First-principles data

C7H6N4Zn (space group #15), vacancy on the H sublattice, on the 8f position with (x, y, z) = (0.01, 0.24, 0.88) / r2SCAN+rVV10 with HSE06 band edges / ZPL of the conduction-band-to-defect transition (initial charge state +1): 4.03 eV / reorganization energy for electron capture by the q = +1 defect: 0.42 eV / avg. phonon energy (e⁻ capture at q = +1): 100 meV / Huang–Rhys factor S (lower bound, electron capture, q = +1): 4.2 / configuration-coordinate crossing-point barrier for electron capture by the +1 charge state: 7.72 eV / luminescence peak if a centre of charge +1 captures an electron radiatively: 3.61 eV
alpha-alumina (space group #167), Sn at the Al position / r2SCAN with HSE06 band edges (remark: further charges may be stable) / zero-phonon line (ZPL) for hole capture at q = -1: 5.86 eV / lattice reorganization energy λ (h⁺ capture, initial q = -1): 1.38 eV / average vibrational quantum for hole capture by a center of charge -1: 77 meV / lower-bound Huang-Rhys factor for capture of a hole by the defect with charge -1: 17.8 / classical barrier for nonradiative hole capture in charge state -1: 3.63 eV / PL peak position for radiative hole capture by the -1 charge state: 4.48 eV
CsSbF4 (cesium tetrafluoroantimonate(III)) (space group #55), O at the F position, Wyckoff site 4h, x = 0.16, y = 0.1, z = 0.5 / r2SCAN with HSE06 band edges / ZPL of the conduction-band-to-defect transition (initial charge state 0): 3.17 eV / reorganization energy for electron capture by the q = 0 defect: 1.55 eV / avg. phonon energy (e⁻ capture at q = 0): 40 meV / Huang–Rhys factor S (lower bound, electron capture, q = 0): 38.7 / configuration-coordinate crossing-point barrier for electron capture by the 0 charge state: 0.43 eV / luminescence peak if a centre of charge 0 captures an electron radiatively: 1.62 eV
rock-salt strontium telluride (space group #225), Te self-interstitial / r2SCAN+rVV10 with HSE06 band edges / ZPL of the conduction-band-to-defect transition (initial charge state +1): 2.12 eV / reorganization energy for electron capture by the q = +1 defect: 0.27 eV / avg. phonon energy (e⁻ capture at q = +1): 16 meV / Huang–Rhys factor S (lower bound, electron capture, q = +1): 17.3 / configuration-coordinate crossing-point barrier for electron capture by the +1 charge state: 3.12 eV / luminescence peak if a centre of charge +1 captures an electron radiatively: 1.85 eV
MoO3 (molybdenum trioxide) (space group #176), F at the O position, Wyckoff site 6h, x = 0.01, y = 0.28, z = 0.25 / r2SCAN with HSE06 band edges (remark: further charges may be stable) / zero-phonon line (ZPL) for hole capture at q = 0: 2.48 eV / lattice reorganization energy λ (h⁺ capture, initial q = 0): 0.75 eV / average vibrational quantum for hole capture by a center of charge 0: 85 meV / lower-bound Huang-Rhys factor for capture of a hole by the defect with charge 0: 8.9 / classical barrier for nonradiative hole capture in charge state 0: 0.99 eV / PL peak position for radiative hole capture by the 0 charge state: 1.73 eV
zircon-type yttrium orthovanadate, vacancy on the vanadium sublattice / r2SCAN with HSE06 band edges (remark: further charges may be stable) / ZPL of the conduction-band-to-defect transition (initial charge state +2): 2.73 eV / reorganization energy for electron capture by the q = +2 defect: 1.39 eV / luminescence peak if a centre of charge +2 captures an electron radiatively: 1.35 eV / 300 K emission peak width (FWHM) for capture of a CBM electron by the +2 charge state: 0.78 eV
monoclinic ZrO2 (space group P21/c), Zr vacancy / r2SCAN with HSE06 band edges (remark: further charges may be stable) / ZPL of the conduction-band-to-defect transition (initial charge state 0): 3.29 eV / reorganization energy for electron capture by the q = 0 defect: 3.09 eV
Y4Ti3GeO14 (space group #166), N at the O position, Wyckoff site 18h, x = 0.14, y = 0.86, z = 0.69 / r2SCAN with HSE06 band edges / ZPL of the conduction-band-to-defect transition (initial charge state 0): 3.04 eV / avg. phonon energy (e⁻ capture at q = 0): 60 meV